Compound, Space group, System, Theory, Remark, Result
LiOsF6, R-3, -, HSE06, -, formation energy from the elements -2.27 eV/atom
V2WRh9, P4/mmm, -, r2SCAN, -, interband contribution to ε2 at 3 eV 24; interband contribution to ε2 at 5 eV 6.5
BaHo4Si5O17, P21/m, -, r2SCAN, 4f levels left out, energy above hull (E_hull) 0.0 meV per atom; density 5.62 g/cm^3
Rb2HgPuO6, C2/m, -, r2SCAN, -, formation energy from the elements -1.75 eV/atom
KLi3B4O8, R-3, -, HSE06, -, computed band gap 7.11 eV
SNF, P-421c, pressurized to 1 GPa, DD-r²SCANH, -, computed minimum vertical band gap 6.753 eV
Sc2O2Se, P63/mmc, -, r2SCAN, -, wavenumber ν̃ of the most intense IR line 391 cm⁻¹; intensity of the strongest IR band 2832 km/mol; total IR intensity 5119 km/mol; highest polar LO phonon frequency 626 cm⁻¹
Y2Mo3O12, Pba2, "Mg on Y's site, site 4c at 0.19 0.5 0.47", r²SCAN with HSE06 band edges, -, (0/-) acceptor level above the valence band 1.45 eV; (0/-) acceptor level below the conduction band 3.59 eV
Gd3Ni7B2, P63/mmc, -, r2SCAN, "metallic, and in good metals electrons carry most of the heat", "bulk-to-shear modulus ratio 2.04; speed of sound (longitudinal) 5.00 km/s; S-wave velocity VS 2.72 km/s; average acoustic velocity 3.04 km/s; Debye temperature TD 382 K; κL,min 1.0 W/m-K"
UPu4O10, I4/m, -, r²SCAN+U, -, site-projected magnetic moment of U 1.52 μ_B; site-projected magnetic moment of Pu 3.71 μ_B
strontium chromite, P21/m, -, r²SCAN+U shifted to the HSE06 gap, -, "computed absorption edge offset above Eg 0.19 eV; direct absorption onset at α = 10 μm⁻¹ 2.29 eV; linear absorption coefficient (direct transitions, 589 nm) 0.79 per μm; limiting efficiency of a 0.5-micrometre-thick solar cell based on the direct absorption spectrum 20.0 %"
Rb2YbCl4, I4/mmm, -, DD-RSH-CAM+SOC, -, computed minimum vertical band gap 6.615 eV
LiZn2O2F, Cmc21, -, HSE06, -, computed band gap 3.67 eV
AlBP2, P-4m2, pressurized to 4 GPa, r2SCAN, -, softest optical mode frequency at q = 0 (negative if unstable) 196.4 cm⁻¹
IrAl5, Pmmm, "+2.4% biaxial strain in the (010) plane, other dimensions held", HSE06, -, softest optical mode frequency at q = 0 (negative if unstable) 97.25 cm⁻¹
cubic yttria, -, F at the O position, HSE06, -, defect magnetic moment μ in the q = +1 state 0 μ_B; defect magnetic moment μ in the q = -1 state 0 μ_B
CaIn2SnO6, R3, pressurized to 9 GPa, PET-OMat-S (machine-learned potential), -, softest optical mode frequency at q = 0 (negative if unstable) 132.4 cm⁻¹
SiGe10C3, Imm2, -, BEEF-vdW, doubtful: it includes the strain energy of another functional's geometry, formation energy from the elements 0.62 eV/atom
Zr2AlSi2, -, "slab model of the (100) surface, thickness: approx. 8 Å, indexing: ordered cell, substitution: Sn for outermost Al", PBEsol, -, average DOS within approximately ±0.2 eV of the Fermi level 0.442 states/eV per atom
Ta2CoRh5, Pbam, -, r2SCAN, -, net magnetization 0.00 μ_B/atom
YV2Ga4, I4/mmm, -, r2SCAN, -, zz component of the Y electric-field-gradient tensor in its principal axis system 6.20 ×10²¹ V/m²; asymmetry parameter of the electric field gradient at Y 0.00; zz component of the V electric-field-gradient tensor in its principal axis system -4.48 ×10²¹ V/m²; asymmetry parameter of the electric field gradient at V 0.00; magnitude of e²qQ/h at the V site 5.64 MHz; highest nuclear quadrupole resonance frequency of vanadium 1.21 MHz
VP2O7, C2/c, -, r²SCAN+U, -, average QTAIM charge of V 2.21 e; average QTAIM charge of P 3.90 e; average QTAIM charge of O -1.43 e
AgZnGaS3, Cm, -, r²SCAN's bands fitted to HSE06's (with spin-orbit coupling), -, "band-gap energy of the bands employed, from HSE06 with spin-orbit coupling (SOC) 1.93 eV"
V2CrMnSi(001) slab, Cm, -, r2SCAN, -, surface energy σ 2.28 J/m^2